crystal	functional	remark	result
Zr₉S₂(110) with a Pt₂Si(112) overlayer	r2SCAN+rVV10	-	work of separation 4.18 J/m²; shortest distance across 2.52 Å; contact potential 1.87 eV
F-43m TaRuSb(110) on P42/nmc ZrO2(100)	r2SCAN+rVV10	-	work of separation 2.07 J/m²; shortest distance across 1.92 Å; interface dipole 1.47 eV
NiSi₃P₄(100) with a Sc₃InN(100) overlayer	r2SCAN+rVV10	this method failed a lab check: work of separation	work of separation 2.76 J/m²
ZrIr₃(110) with a hexagonal NbN(101̄1) overlayer	r2SCAN+rVV10	-	work of separation 5.27 J/m²; shortest distance across 2.19 Å; contact potential -0.97 eV
MnSe(100) with a TmTl(100) overlayer	r2SCAN+rVV10	this method failed a lab check: work of separation	work of separation 2.03 J/m²
Rh(001) on a quartz-type SiO₂(0001) substrate	r2SCAN+rVV10	this method failed a lab check: a work of adhesion's change between two substrates	work of separation 0.38 J/m²; work of adhesion (at most twice the metal's surface energy) 0.38 J/m²; contact angle 151 degrees
Ti₂O(0001) with a FeRh(100) overlayer	r2SCAN+rVV10	-	work of separation 5.31 J/m²; shortest distance across 2.37 Å; contact potential -0.40 eV
rhombohedral InSe(0001) with a LuIr₂(111) overlayer	r2SCAN+rVV10	this method failed a lab check: work of separation	work of separation 1.85 J/m²
SrGd₂O₄(100) with a GdTaO₄(010) overlayer	r2SCAN+rVV10	-	work of separation 0.93 J/m²; shortest distance across 1.94 Å; interface dipole 1.94 eV
C2/m AlNbO4(110) on F-43m CuCl(110)	r2SCAN+rVV10	-	work of separation 0.61 J/m²; shortest distance across 1.88 Å; interface dipole -1.15 eV
Bi₂Te₃(0001) with a Sc₂C(0001) overlayer	r2SCAN+rVV10	this method failed a lab check: work of separation	work of separation 1.80 J/m²
I41/amd TiO2(112) on I41/amd In2S3(001)	r2SCAN+rVV10	-	work of separation 0.671 J/m²; shortest distance across 2.20 Å; interface dipole 0.195 eV
AgScO₂(011̄2) with a PtSe₂(0001) overlayer	r2SCAN+rVV10	this method failed a lab check: work of separation	work of separation 0.52 J/m²
Pm-3m YPd3(111) on P63/mmc WS2(0001)	r2SCAN+rVV10	this method failed a lab check: work of separation	work of separation 1.12 J/m²
P-4m2 AlInP2(112) [zincblende (110)] on Pm-3m RbCaF3(110)	r2SCAN+rVV10	-	work of separation 1.01 J/m²; shortest distance across 1.75 Å; interface dipole 1.01 eV
BiPO₄(0001) with a Pd₃P₂S₈(0001) overlayer	r2SCAN+rVV10	-	work of separation 0.296 J/m²; shortest distance across 2.97 Å; interface dipole -0.505 eV